Simulation summary

r2SCAN+rVV10 predicts that Mg2LaSb2 in I4/mmm, No. 139 has a La 5d partial density of states at the Fermi level per eV per La atom of 1.01, a La 4f partial density of states at the Fermi level per eV per La atom of 0.072, a Sb 5s partial density of states at the Fermi level per eV per Sb atom of 0.011 and a Sb 5p partial density of states at the Fermi level per eV per Sb atom of 0.078.

DFT (r2SCAN) gives HoIr2Si2 in I4/mmm a Ho 5d partial density of states at the Fermi level per eV per Ho atom of 0.55, an Ir 5d partial density of states at the Fermi level per eV per Ir atom of 0.30 and a Si 3p partial density of states at the Fermi level per eV per Si atom of 0.19.

DFT (r2SCAN) gives GaSrGe2 in P-3m1, No. 164 a Sr 4d partial density of states at the Fermi level per eV per Sr atom of 0.099, a Ga 4s partial density of states at the Fermi level per eV per Ga atom of 0.064, a Ga 4p partial density of states at the Fermi level per eV per Ga atom of 0.059, a Ge 4s partial density of states at the Fermi level per eV per Ge atom of 0.021 and a Ge 4p partial density of states at the Fermi level per eV per Ge atom of 0.11.

r2SCAN+rVV10 gives La6GeSb5 in C2/m, No. 12 a La 5d partial density of states at the Fermi level per eV per La atom of 0.28, a La 4f partial density of states at the Fermi level per eV per La atom of 0.092, a Ge 4s partial density of states at the Fermi level per eV per Ge atom of 0.002, a Ge 4p partial density of states at the Fermi level per eV per Ge atom of 1.79, a Sb 5s partial density of states at the Fermi level per eV per Sb atom of 0.003 and a Sb 5p partial density of states at the Fermi level per eV per Sb atom of 0.42.

DFT (r2SCAN) predicts that Ni2BaP2 in I4/mmm, No. 139 has a Ba 5d partial density of states at the Fermi level per eV per Ba atom of 0.51, a Ni 3d partial density of states at the Fermi level per eV per Ni atom of 0.72 and a P 3p partial density of states at the Fermi level per eV per P atom of 0.53.

DFT (r2SCAN) predicts that Rh4Y2Ge3Sb in P-4m2, No. 115 has an Y 4d partial density of states at the Fermi level per eV per Y atom of 0.57, a Rh 4d partial density of states at the Fermi level per eV per Rh atom of 0.35, a Ge 4s partial density of states at the Fermi level per eV per Ge atom of 0.050, a Ge 4p partial density of states at the Fermi level per eV per Ge atom of 0.27, a Sb 5s partial density of states at the Fermi level per eV per Sb atom of 0.055 and a Sb 5p partial density of states at the Fermi level per eV per Sb atom of 0.18.

DFT (r2SCAN) predicts that AlFeMn2 in P4mm, No. 99 has a Mn 3d partial density of states at the Fermi level per eV per Mn atom of 0.53, a Fe 3d partial density of states at the Fermi level per eV per Fe atom of 0.38 and an Al 3p partial density of states at the Fermi level per eV per Al atom of 0.11.

DFT (r2SCAN) predicts that Ni9Y2Ca in R3m, No. 160 has a Ca 3d partial density of states at the Fermi level per eV per Ca atom of 0.20, an Y 4d partial density of states at the Fermi level per eV per Y atom of 0.41 and a Ni 3d partial density of states at the Fermi level per eV per Ni atom of 0.67.